{"compound": "diamond-cubic Si", "system": "Ar interstitial migration, neutral", "method": "RPA+ on r2SCAN's orbitals", "migration barrier (in all three dimensions) [eV]": 1.28}
{"compound": "TaRh2", "space_group": "#63", "system": "(010)-plane biaxial strain: -3.6%", "method": "SevenNet-l3i5 (machine-learned potential)", "lowest optical phonon at the zone centre (negative if imaginary) [cm⁻¹]": 47.98}
{"compound": "KCuO2 (100)", "space_group": "#63", "system": "8.9 Å thin film", "method": "GAM", "calculated smallest direct gap [eV]": 0.729}
{"compound": "Ag13Ga5", "space_group": "Pm", "method": "r²SCAN", "electrons per atom (filled shells, Ag 4d)": 9.8, "band centre from the Fermi level (filled shells, Ag 4d) [eV]": -5.17, "electrons per atom (filled shells, Ga 4s)": 1.4, "band centre from the Fermi level (filled shells, Ga 4s) [eV]": -6.57, "electrons per atom (filled shells, Ga 4p)": 2.5, "band centre from the Fermi level (filled shells, Ga 4p) [eV]": -3.64}
{"compound": "Y3Ni2Sn4", "space_group": "#12", "method": "r²SCAN", "plasma frequency [eV]": 2.94, "rms Fermi velocity [×10⁵ m/s]": 3.80, "resistivity times mean free path [×10⁻¹⁶ Ω m²]": 23.3, "lowest plasma frequency [eV]": 1.87, "highest plasma frequency [eV]": 3.58, "resistivity times mean free path along best axis [×10⁻¹⁶ Ω m²]": 16.6}
{"compound": "MgZr2Zn2", "space_group": "#65", "method": "r²SCAN", "interband ε2 (0.5 eV)": 34, "interband ε2 (0.75 eV)": 20, "interband ε2 (1 eV)": 27, "interband ε2 (1.25 eV)": 36, "interband ε2 (1.5 eV)": 29, "interband ε2 (2 eV)": 23}
{"compound": "InAlSe2", "space_group": "#15", "method": "r2SCAN + SOC", "remark": "The undoped crystal's own electrons and holes change the coefficient by 10 μV/K or more up to 10¹⁸ per cm³ at 600 K and up to 10¹⁹ at 900 K, and the second set's often at heavier doping and lower temperature too. Those values, of which some even have their sign reversed, hang on the gap, and on giving electrons and holes the same relaxation time. r2SCAN usually makes a gap too narrow. HSE06 gives these bands a gap of 0.56 eV", "undoped conductivity over relaxation time (third, 300 K) [×10¹⁸ per Ω m s]": 0.00085, "undoped conductivity over relaxation time (third, 600 K) [×10¹⁸ per Ω m s]": 0.082, "undoped conductivity over relaxation time (third, 900 K) [×10¹⁸ per Ω m s]": 0.47}
{"compound": "Zr4PtGa", "space_group": "#97", "method": "r²SCAN", "formation energy [eV/atom]": -0.7}
{"compound": "C9H10Cl2CuN2", "space_group": "#2", "method": "r2SCAN+rVV10", "hole mass (at 9° from b) [m_e]": 19, "hole mass (at 26° from [10−1]) [m_e]": 35}
{"compound": "HgIn(01-12) [R-3m]/ZrSi(001) [Cmcm]", "method": "r2SCAN+rVV10", "work of separation [J/m²]": 1.82, "shortest distance across [Å]": 2.75, "contact potential [eV]": 0.47}
{"compound": "Sr2SeS", "space_group": "R3m", "method": "r2SCAN+rVV10", "energy above hull [meV/atom]": 101, "cohesive energy [eV/atom]": 4.75, "density [g/cm³]": 4.10}
{"compound": "InAs(100) [F-43m]/ZnGa2O4(100) [Fd-3m], lattice match 2", "method": "r2SCAN+rVV10", "work of separation [J/m²]": 2.10, "shortest distance across [Å]": 2.21, "interface dipole [eV]": -0.556}
{"compound": "Hf2ZrN2", "space_group": "R-3m", "method": "r²SCAN", "field gradient Vzz (Hf) [×10²¹ V/m²]": -1.96, "field gradient's asymmetry (Hf)": 0.00, "quadrupole coupling size (Hf) [MHz]": 159, "highest NQR line (Hf) [MHz]": 34.2, "field gradient Vzz (Zr) [×10²¹ V/m²]": -0.99, "field gradient's asymmetry (Zr)": 0.00}
{"compound": "TlC3H2Se", "space_group": "#2", "system": "electrons", "method": "HSE06 + SOC", "highest power factor over relaxation time (300 K) [×10¹⁰ W/(m K² s)]": 10, "highest power factor over relaxation time (600 K) [×10¹⁰ W/(m K² s)]": 27, "highest power factor over relaxation time (900 K) [×10¹⁰ W/(m K² s)]": 40}
{"compound": "BaPdSn2", "space_group": "#166", "method": "r²SCAN", "remark": "metallic, and in good metals electrons carry most of the heat", "electronic thermal conductivity by Wiedemann Franz at 300 K [W/(m K)]": 31, "bulk over shear modulus": 2.02, "longitudinal sound speed [km/s]": 3.62, "transverse sound speed [km/s]": 1.97, "mean sound speed [km/s]": 2.20, "Debye temperature [K]": 214, "minimum lattice thermal conductivity [W/(m K)]": 0.45}
{"compound": "BaMnTaO5", "space_group": "C2/m", "method": "r2SCAN+U", "formation energy [eV/atom]": -3.0}
{"compound": "Rb2LiGa3F12", "space_group": "#166", "method": "r²SCAN", "electron mass (in the ab plane) [m_e]": 0.56, "electron mass (along c) [m_e]": 0.60}
{"compound": "BaMnSi3O9", "space_group": "P-6c2", "method": "r2SCAN+U", "electron density of states mass [m_e]": 18, "effective density of conduction states at 300 K [per cm³]": 2e+21, "distance to the next conduction band of its spin [eV]": 0.00, "hole mass [m_e]": 3.6, "hole density of states mass [m_e]": 7.9, "effective density of valence states at 300 K [per cm³]": 5.6e+20}
{"compound": "InBSb2", "space_group": "#115", "system": "uniaxial strain ε = +1% along [100]", "method": "GGA-PBEsol", "volume [Å³/atom]": 25}
{"compound": "Li2AgBi3Se6", "space_group": "#12", "method": "r2SCAN shifted to the HSE06 gap", "calculated onset above band gap [eV]": 0.61, "onset of direct absorption at 10 per μm [eV]": 2.05, "direct absorption at 589 nm [per μm]": 12, "efficiency of an ideal solar cell 0.5 μm thick by direct absorption [%]": 17.3}
{"compound": "MgZnSe2", "space_group": "#122", "system": "Ni_Mg center", "method": "r2SCAN+rVV10 with HSE06 band edges", "emission width at 300 K (hole capture at charge -1) [eV]": 0.27}
{"compound": "YOF(0001) [R-3m]/CuPN2(110) [I-42d] interface", "method": "r2SCAN+rVV10 with HSE06 band edges", "valence offset (film less substrate) [eV]": -2.13, "conduction offset (film less substrate) [eV]": 1.24}
{"compound": "MgBeSn2As4 (001)", "space_group": "#121", "method": "r2SCAN+rVV10", "remark": "may be polar", "surface energy [J/m2]": 1.0}
{"compound": "PtBi2–H-terminated diamond(001) interface", "method": "r²SCAN", "interface energy [J/m²]": 1.02}